Computed values

At the r2SCAN level, tetragonal Sr-Ca-Ga compound SrCa2Ga2 in P4/mbm shows an ε″ (interband, 3 eV) of 3.3 and an ε″ (interband, 5 eV) of 5.3.
According to r2SCAN+rVV10, tetragonal thallium gallium bromide Tl4GaBr5 in I4/mmm has an electric field gradient Vzz at Ga of -2.02 ×10²¹ V/m², a ηQ(Ga) of 0.00, a Ga quadrupolar coupling constant CQ (absolute value) of 8.34 MHz and a highest zero-field quadrupole resonance frequency of the Ga nuclei of 4.17 MHz.
According to r2SCAN+U, monoclinic sodium copper zinc fluoride Na2CuZnF6 in P2_1/c has an occupation n_3d per Cu atom of 9.1, a mean energy of the filled copper 3d states measured from the valence band edge of -3.41 eV, an occupation n_3d per Zn atom of 10, a mean energy of the filled zinc 3d states measured from the valence band edge of -3.80 eV, an occupation n_2p per F atom of 5.8 and a mean energy of the filled fluorine 2p states measured from the valence band edge of -3.38 eV.
At the HSE06 level, triclinic Li7CmO6 in P1 shows a calculated minimum vertical gap between the valence and conduction bands of 1.44 eV and a calculated band gap in the presence of spin-orbit coupling of 1.36 eV.
At the PBEsol+DMFT level, orthorhombic Mn-Fe-Pt-Ni compound MnFe3PtNi in Pmm2 (at 5 gigapascals) shows a largest screened d-shell local moment in the paramagnetic phase of 1.907 μ_B and a max. d-shell μ_inst of 2.465 μ_B.
At the r2SCAN level, Nb2MnCo9 in P4/mmm shows a C_abs/V of a small sphere in water (400–700 nm) of 8.8 μm²/μm³ and a C_abs/V of a small sphere in water (700–1350 nm) of 3.2 μm²/μm³.
According to r2SCAN+SOC, hexagonal tantalum vanadium nitride Ta5VN6 in P-6 has a volume of 11 Å³/atom.
According to r2SCAN+rVV10, BaNiGe in Pnma has a ΔEf of -0.6 eV atom⁻¹.
According to rSCAN, monoclinic ordered Ta0.25Nb0.75N in P2_1/m (remark: doubtful: it includes the strain energy of another functional's geometry) has a ΔEf of -1.2 eV atom⁻¹.
At the PBEsol level, cubic Ta-Nb-Zn compound TaNb6Zn in Pm-3 shows a volume of 17 Å³/atom.
According to an independent-particle absorption spectrum (r2SCAN+rVV10, shifted to HSE06's gap), DyHS in P63/mmc (remark: 4f levels left out) has a calculated offset of the absorption edge above Eg of 0.29 eV, a Δn at 589 nm of 0.104 and a n at 589 nm of 2.78.
According to r2SCAN with HSE06 band edges, a zirconium atom occupying a lutetium lattice site (ZrLu) in rhombohedral barium lutetium oxide Ba3Lu4O9 in R32 (Wyckoff 6c, x = 0, y = 0, z = 0.28) (remark: The perfect crystal gains by a distortion that a defect or a carrier set off in another calculation, so it is probably unstable at 0 K, and these numbers are for the undistorted form) has a donor level (0/+) above Ev of 4.21 eV and a donor ionization energy (0/+) of 0.49 eV.
At the r2SCAN level, monoclinic HfTi2Ni3PdAs4 in Pm (600 K) (remark: metallic, and in good metals electrons carry most of the heat; the lattice part leaves out scattering by electrons, so may be too high) shows a lattice thermal conductivity along the a axis within a single 100 nm grain of 1.3 W/mK, a b-axis κph within one 100 nm crystallite of 2.0 W/mK and a lattice thermal conductivity along the c axis within a single 100 nm grain of 1.7 W/mK.
According to r2SCAN, orthorhombic Y-Au compound YAu in Cmcm has an intensity reflection coefficient at 450 nm of 47 %, an intensity reflection coefficient at 550 nm of 61 %, an intensity reflection coefficient at 633 nm of 63 % and an intensity reflection coefficient at 650 nm of 64 %.
According to TM, orthorhombic zirconium copper boride Zr2CuB2 in Cmmm (lattice fixed to that of Ti2CuB2) has a calculated E_gap of 0.0 eV.
According to r2SCAN, monoclinic Sc-Hf-Zr compound Sc6HfZr2 in C2/m has a calculated band gap in the presence of spin-orbit coupling of 0.00 eV.
At the HSE06 level, the (10-10) face of trigonal Fe-Co compound Fe2Co in P-3m1 (film 10.3 angstroms in thickness) shows a magnetic moment of 2.6 Bohr magnetons per atom.
According to r2SCAN+rVV10 with HSE06 band edges, a hydrogen interstitial defect (H_i) in tetragonal LaPS4 in I4_1/acd (growth conditions most conducive to defect formation) (remark: further charges may be stable) has an E_form at the VBM (q = +1) of -0.42 eV, an E_form at the VBM (q = 0) of 2.10 eV and an E_form at the VBM (q = -1) of 4.38 eV.
According to r2SCAN, tetragonal thulium manganese silicide Tm2Mn3Si5 in P4/mnc (remark: 4f levels left out) has a calculated E_gap of 0.0 eV.
According to r2SCAN, tetragonal Ba-Pt-Ag-Sn compound Ba2Pt4AgSn3 in P-4m2 has a hyperbolic bandwidth of 0.00 eV and a mean interband ε″ (800–2500 nm) of 30.
At the r2SCAN level, rhombohedral Mg-Fe-Rh compound MgFe3Rh4 in R-3m shows a G of 102 GPa, a Young's modulus of 261 GPa, a Poisson's ratio σ of 0.27, a volumetric mass density of 9.15 g cm⁻³, a bulk modulus of elasticity of 190 GPa and a universal elastic anisotropy index of 0.10.
According to r2SCAN+U, triclinic lanthanum bismuth iron oxide LaBi4Fe5O15 in P1 has an electron DOS effective mass of 2.4 m_0, an effective density of states for electrons at T = 300 K of 9.1e+19 cm^-3, a separation between the lowest conduction band and the next one of the same spin of 0.05 eV, an energy separation to the opposite-spin conduction band minimum of 0.03 eV, an effective mass (holes) of 4.5 m_0 and a DOS effective mass m*_DOS (holes) of 6.0 m_0.
According to HSE06, monoclinic indium vanadium selenide InVSe2 in Cm has a calculated E_gap of 0.4 eV.
According to r2SCAN+rVV10 with HSE06 band edges, a film of Pbcn Mo2C(010) on Pm-3m Na3OCl(100) (remark: this method failed a lab check: a barrier's change between two metals on one substrate) has an n-SBH of 0.25 eV and a p-SBH of 3.41 eV.